| crystal | space group | theory | result |
|---|---|---|---|
| In₂RhY | Cmcm, orthorhombic | rev-vdW-DF2 | cell volume 349.4 Å³; number of formula units Z 4 |
| CrIr₃ | P6₃/mmc, hexagonal | r2SCAN | unit cell volume (8 atoms) 109.4 Å³; volume per atom 13.68 Å³ |
| BaLaMn₂O₅ | P4/nmm, tetragonal | r²SCAN+U | unit cell volume 249.7 Å³; number of formula units Z 2 |
| Gd7Ni8SbO16 | C2/m | HSE06 | volume of the conventional unit cell 1030 Å³; number of atoms in the cell 64 |
| Ag2AsS2 | Pc | r²SCAN+rVV10 | conventional cell volume 836.4 Å³; number of formula units Z 8 |
| Ag2Cu3Al3 | C2/m | PET-OMat-S (machine-learned potential) | volume of the unit cell (Z = 2) 234.5 Å³ |
| Ba₄O₃ | R3̄m, rhombohedral | rev-vdW-DF2 | unit cell volume (hexagonal axes, 21 atoms) 540.1 Å³ |
| HfTi₈ | Amm2, orthorhombic | PBEsol | cell volume V (18 atoms) 304.9 Å³ |
| indium(II) telluride (InTe) | Fm3̄m, cubic | PBE | conventional cell volume (8 atoms) 248.6 Å³; volume per atom 31.08 Å³ |
| Li₃Na₃P₂ | P3m1, trigonal | PBE | unit cell volume 155.5 Å³; number of formula units Z 1 |
| ordered Ge₀.₅Si₀.₅O₂ | P2₁, monoclinic | LDA+U | volume of the conventional unit cell 150.1 Å³; number of atoms in the cell 12 |
| MgN₂Zr | R3̄m, rhombohedral | r²SCAN+rVV10 | volume of the conventional unit cell (hexagonal axes) 136.6 Å³; number of atoms in the cell 12 |
| zirconium(IV) oxide (ZrO₂) | C2/m, monoclinic | rigid-ion Morse (force field) | unit cell volume (24 atoms) 361.6 Å³; volume per atom 15.07 Å³ |
| BaMg₂P₂ | P3̄m1, trigonal | r²SCAN+rVV10 | unit cell volume 124.5 Å³; number of formula units Z 1 |
| Pd4BiSb12 | Im-3 | r2SCAN | unit-cell volume 868.4 Å³; number of formula units Z 2 |
| BaNiSTe | Pmm2 | WC | cell volume (Z = 2) 196.6 Å³; volume per atom 24.57 Å³ |